cubic BaCuZn12 (space group Fm-3c) / DFT (r2SCAN) / unit cell volume (112 atoms) 1788 Å³
hexagonal La3CuGeS7 (space group P6_3) / hybrid DFT (HSE06) / cell volume 546.7 Å³ / number of atoms in the cell 24 / volume per atom 22.78 Å³
cubic CsRbNaYCl6 (space group F-43m) / DFT (r2SCAN) / conventional cell volume (40 atoms) 1215 Å³
rhombohedral Ti3InS6 (space group R-3) / MACE-MPA-0 (machine-learned potential) / unit cell volume (hexagonal axes) 691.3 Å³ / number of atoms in the cell 30
tetragonal Y7Sn3C2 (space group I4/mmm) / DFT (r2SCAN) / unit cell volume 599.5 Å³ / number of atoms in the cell 24
orthorhombic Ti2Nb2CuZn (space group Pmma) / DFT (r2SCAN) / unit cell volume (Z = 2) 191.0 Å³ / volume per atom 15.92 Å³
tetragonal CuCd2GaSe4 (space group I-42m) / DFT (r2SCAN) / cell volume V (Z = 2) 401.9 Å³
orthorhombic Hf2TiC3 (space group Immm) / DFT (PBEsol) / volume of the conventional unit cell (12 atoms) 138.3 Å³